Within r2SCAN, Zr6CoSi2 [P-62m] is found to have a Zr 4d PDOS per atom integrated over occupied states of 3.1, an occupied Zr 4d band centre relative to EF of -1.62 eV, a Co 3d PDOS per atom integrated over occupied states of 7.9, an occupied Co 3d band centre relative to EF of -1.99 eV, a Si 3p PDOS per atom integrated over occupied states of 3.0 and an occupied Si 3p band centre relative to EF of -2.57 eV.